tetragonal MnAl3 [I4/mmm]; DFT (r2SCAN); shear modulus: 73 GPa; Young's modulus: 168 GPa
DyH3 [P-3c1]; DFT (r2SCAN); shear modulus: 59.7 GPa; Young's modulus: 145 GPa; negative ratio of transverse to axial strain: 0.22; ρ: 7.26 g/cc; bulk modulus B: 84.5 GPa; universal anisotropy index A^U: 0.55; vs experiment: DyH3 (hexagonal, P-3c1): density 7.1 g/cm³ (298 K)
orthorhombic BaMg2S3 [Immm]; r2SCAN+rVV10; shear modulus: 34 GPa; Young's modulus: 86 GPa
tetragonal ScRu4B4 [I4_1/acd]; DFT (r2SCAN); shear modulus: 101 GPa; Young's modulus: 268 GPa; negative ratio of transverse to axial strain: 0.33; ρ: 8.13 g/cc; bulk modulus B: 265 GPa; universal anisotropy index A^U: 0.02
rhombohedral Sc2MgO [R-3m]; DFT (r2SCAN); shear modulus: 42.3 GPa; Young's modulus: 108 GPa
tetragonal LiTlHg2S4 [I-42m]; r2SCAN+rVV10; shear modulus: 13.3 GPa; Young's modulus: 36.5 GPa; negative ratio of transverse to axial strain: 0.37; ρ: 6.29 g/cc; bulk modulus B: 47.7 GPa; universal anisotropy index A^U: 1.8
triclinic Sr2LaWO6 [P-1]; r2SCAN+U; shear modulus: 51.4 GPa; Young's modulus: 136 GPa; negative ratio of transverse to axial strain: 0.32; ρ: 6.57 g/cc; bulk modulus B: 129 GPa; universal anisotropy index A^U: 0.28
argyrodite-type Ag7AsS6; DFT (r2SCAN); shear modulus: 14.1 GPa; Young's modulus: 38.6 GPa; negative ratio of transverse to axial strain: 0.37; ρ: 5.85 g/cc; bulk modulus B: 48.6 GPa; universal anisotropy index A^U: 0.11; vs experiment: density 5.96 g/cm³ (billingsleyite)
Heusler Au2TiIn; DFT (r2SCAN); shear modulus: 28.5 GPa; Young's modulus: 79.9 GPa; negative ratio of transverse to axial strain: 0.40; ρ: 12.8 g/cc; bulk modulus B: 133 GPa; universal anisotropy index A^U: 7.4
monoclinic SrAlTaO5 [C2/c]; DFT (r2SCAN); shear modulus: 64 GPa; Young's modulus: 164 GPa
cubic Sc2CoPt [Fm-3m]; DFT (r2SCAN); shear modulus: 65.0 GPa; Young's modulus: 167 GPa; negative ratio of transverse to axial strain: 0.28; ρ: 8.49 g/cc; bulk modulus B: 127 GPa; universal anisotropy index A^U: 0.03
Sr3AlO4F [I4/mcm]; DFT (r2SCAN); shear modulus: 61 GPa; Young's modulus: 153 GPa
monoclinic BiAu3O6 [C2/m]; DFT (r2SCAN); shear modulus: 33.4 GPa; Young's modulus: 90.6 GPa; negative ratio of transverse to axial strain: 0.36; ρ: 10.2 g/cc; bulk modulus B: 95.9 GPa; universal anisotropy index A^U: 3.9
tetragonal CaNiGe [P4/nmm]; DFT (r2SCAN); shear modulus: 37.8 GPa; Young's modulus: 95.3 GPa; negative ratio of transverse to axial strain: 0.26; ρ: 4.98 g/cc; bulk modulus B: 65.8 GPa; universal anisotropy index A^U: 0.30
tetragonal ScZrPd6 [I4mm]; DFT (r2SCAN); shear modulus: 71 GPa; Young's modulus: 187 GPa
rhombohedral ZnHfF6 [R-3]; DFT (r2SCAN); shear modulus: 23.6 GPa; Young's modulus: 44.7 GPa; negative ratio of transverse to axial strain: -0.05; ρ: 5.13 g/cc; bulk modulus B: 8.9 GPa; universal anisotropy index A^U: 4.5